Simulation summary

Crystal; Symmetry; Case; Theory; Remark; Result; experiment
Ca3MnNiO6; R-3c; Vac(Mn)^{0}, 44-atom cell; hybrid DFT (HSE06); "not the ground state; doubtful"; theoretical maximum gap around the Fermi energy 1.475 eV; -
Ge5Si7; P2; Ga(Ge) (site 1 of 3), 1 in 10; DFT (r2SCAN); -; "theoretical maximum gap around the Fermi energy 0.577 eV; theoretical energy gap between occupied and unoccupied states 0.000 eV"; -
Rb2CaMgSb2; P-4m2; Mg(Ca)^{0}, 24-atom cell; evGW@r²SCAN; -; "theoretical maximum gap around the Fermi energy 2.035 eV; theoretical energy gap between occupied and unoccupied states 2.035 eV"; -
Bi2O2Se; I4/mmm; Gd substituting for Bi, 1 in 10; DFT (r2SCAN); -; "theoretical maximum gap around the Fermi energy 1.222 eV; theoretical energy gap between occupied and unoccupied states 1.222 eV"; -
ScIn6AlN8; C2/m; -; RS-DDH; -; "theoretical maximum gap around the Fermi energy 1.552 eV; theoretical energy gap between occupied and unoccupied states 1.552 eV"; -
Sc4In2AlN7; C2/m; Vac(N)^{0} (next to 2 Al, 2 In and 2 Sc), 42-atom cell; r²SCAN+D3(BJ)-ATM; -; "theoretical maximum gap around the Fermi energy 0.877 eV; theoretical energy gap between occupied and unoccupied states 0.000 eV"; -
rhabdophane-type lanthanum orthophosphate; -; Cu(i)^{0}, 36-atom cell; HISS; -; "theoretical maximum gap around the Fermi energy 2.256 eV; theoretical energy gap between occupied and unoccupied states 1.886 eV; net μ_spin per cell 1 Bohr magnetons; maximum atom-resolved spin moment 0.152 Bohr magnetons"; undoped LaPO4 (P21/c): band gap 8.7 eV
BaCa2As2O8; R-3; -; DD-RSH-CAM; -; "theoretical maximum gap around the Fermi energy 7.902 eV; theoretical energy gap between occupied and unoccupied states 7.902 eV"; -